{"compound": "monoclinic BaBi2F8", "space_group": "C2/m, No. 12", "system": "p-type transport", "method": "HSE06 + SOC", "peak thermoelectric power factor per relaxation time at 300 K [×10¹⁰ W/(m K² s)]": 10, "peak thermoelectric power factor per relaxation time at 600 K [×10¹⁰ W/(m K² s)]": 20, "peak thermoelectric power factor per relaxation time at 900 K [×10¹⁰ W/(m K² s)]": 26}
{"compound": "Mg2IrZn", "space_group": "Cmcm", "method": "DFT (r2SCAN)", "N(EF) including spin-orbit coupling [per eV per atom]": 0.33, "SOC-corrected cohesive energy [eV atom⁻¹]": 3.22}
{"compound": "tetragonal Ga4SnSb2Se", "space_group": "I-42m, No. 121", "system": "Sb_Sn center", "method": "hybrid DFT (HSE06)", "(+/0) donor level above the valence band [eV]": 0.67, "(+/0) donor level below the conduction band [eV]": 0.00}
{"compound": "cubic pyrochlore lead pyrotantalate", "method": "MACE-MPA-0 (machine-learned potential)", "volume per atom [A^3/atom]": 14.3}
{"compound": "monoclinic Ba2Bi2O5", "space_group": "P21/c, No. 14", "method": "DFT (r2SCAN)", "hull distance [meV atom⁻¹]": 0.0, "cohesive energy per atom [eV atom⁻¹]": 4.63, "crystal density [g/cm^3]": 7.56, "ΔEf with SOC [eV atom⁻¹]": -2.009}
{"compound": "TiAu9", "space_group": "C2/m", "method": "DFT (r2SCAN)", "real part of the relative permittivity at 633 nm": -16, "imaginary part of the relative permittivity at 633 nm": 32}
{"compound": "trigonal La2Pd6Sn", "space_group": "P-3m1, No. 164", "method": "DFT (r2SCAN)", "DOS(EF) [per eV per atom]": 0.69}
{"compound": "MnPaAsO6", "space_group": "P-31c", "method": "r2SCAN+U", "formation energy per atom [eV atom⁻¹]": -2.41}
{"compound": "rhombohedral WMoO6", "space_group": "R3m, No. 160", "method": "DFT (PBEsol)", "formation energy per atom [eV atom⁻¹]": -2.08}
{"compound": "monoclinic silicon", "space_group": "C2/m, No. 12", "system": "(010) biaxial strain, ε = +2.4%", "method": "DFT (PBEsol)", "frequency of the lowest Γ-point optical mode (negative values denote imaginary frequencies) [1/cm]": 82.88}
{"compound": "monoclinic aluminum iodide", "space_group": "C2/m, No. 12", "method": "hybrid DFT (HSE06)", "theoretical energy band gap [eV]": 4.07}
{"compound": "trigonal NaMn(SCN)3·3H2O", "space_group": "P-3, No. 147", "method": "r2SCAN+rVV10", "elastic stiffness constant C15 [GPa]": 1.2}